Computed values

crystal & space group & system & theory & remark & result & experiment \\
\hline
Sn3IrCa3 & C2/m, No. 12 & - & r²SCAN & metallic, and in good metals electrons carry most of the heat & bulk over shear modulus 1.94; longitudinal sound speed 3.95 km/s; transverse sound speed 2.18 km/s; mean sound speed 2.43 km/s; Debye temperature 242 K; minimum lattice thermal conductivity 0.52 W/(m K) & - \\
Tl2Rb3Br9 & P-3m1, No. 164 & - & r²SCAN+rVV10 & - & bulk over shear modulus 2.90; longitudinal sound speed 2.44 km/s; transverse sound speed 1.18 km/s; mean sound speed 1.33 km/s; Debye temperature 122 K; minimum lattice thermal conductivity 0.25 W/(m K) & - \\
non-crystalline O0.6667Hf0.3333 & - & Ce_Hf defect, avg. over sites & HSE & this method failed its lab check; a learned potential made the glass & transition level above valence band (0/-1) 3.24 eV; transition level below conduction band (0/-1) 2.38 eV & - \\
GaIr2MgBa2 & Ibam, No. 72 & - & r²SCAN & - & resistivity times mean free path along worst axis 85.6 ×10⁻¹⁶ Ω m² & - \\
Cs2CeSc2S6 & C2/m & - & r²SCAN+rVV10 & - & electron density of states mass 35 m_e; effective density of conduction states at 300 K 5.3e+21 per cm³; distance to the next conduction band 0.15 eV; hole mass 1.4 m_e; hole density of states mass 2.9 m_e; effective density of valence states at 300 K 1.2e+20 per cm³ & - \\
Al10V & Fd-3m, No. 227 & - & r²SCAN & - & volume 16.8 Å³ per atom & - \\
quadruple perovskite DyCu3Fe4O12 & Im-3 & - & r²SCAN+U & - & highest phonon frequency 643 cm-1; highest longitudinal phonon frequency at gamma 611 cm-1; mean phonon frequency 362 cm-1; Debye temperature of the mean phonon frequency 694 K; widest phonon gap 19 cm-1; zero point energy 67.3 meV/atom & - \\
Pb3Pt4Ti4Si & Amm2, No. 38 & - & GGA-PBEsol & without LO-TO splitting & highest zone-center phonon frequency 323 cm⁻¹ & - \\
IrHfLiGe & F-43m, No. 216 & lattice fixed to that of LiHfIrSi & r²SCAN & - & calculated smallest direct gap 2.180 eV & - \\
ScCuSrS3 & Cmcm, No. 63 & Mg_Sc defect, in the growth limit that most favours this defect & r²SCAN with HSE06 band edges & - & formation energy with Fermi level at valence band top (charge 0) 0.92 eV; formation energy with Fermi level at valence band top (charge -1) 0.95 eV & - \\
Zr & P63/mmc, No. 194 & (10-10) surface plane, terminated by a half-occupied layer of Zr, with Zr beneath & r²SCAN & - & surface energy 1.70 J/m² & Zr (α (hcp), P63/mmc): mean surface energy 1.9 J/m² \\
ordered Ba0.5Sr0.5V2N4 & P-31m, No. 162 & - & r²SCAN & - & mean Bader basin volume (Ba) 23.4 Å³; mean Bader basin volume (Sr) 18.0 Å³; mean Bader basin volume (V) 8.1 Å³; mean Bader basin volume (N) 16.6 Å³ & - \\
BiVO4 & Pbcn & interstitial H, in the growth that favours it most & r²SCAN with HSE06 band edges & - & formation energy with Fermi level at valence band top (charge +1) -1.91 eV; formation energy with Fermi level at valence band top (charge 0) 0.72 eV; formation energy with Fermi level at valence band top (charge -1) 5.18 eV & - \\
CrCu4Te4 & I-42m, No. 121 & - & r²SCAN with spin–orbit coupling & - & magnetic anisotropy constant -0.72 MJ/m³; magnetic anisotropy energy -0.95 meV per magnetic atom; spin magnetisation 0.14 T & - \\
VNbO5 & P4/nmm, No. 129 & [001] axis strained uniaxially by -1% & r²SCAN & - & volume 13.3 Å³ per atom & - \\
Si/Si1−xGex (x = 0.59375) interface (substrate: Si0.75Ge0.25(001)) & - & - & HSE06 with spin–orbit coupling & - & electron barrier from the first layer into the second 0.368 eV; hole barrier from the first layer into the second -0.495 eV; calculated first layer's gap 0.961 eV; calculated second layer's gap 0.834 eV & - \\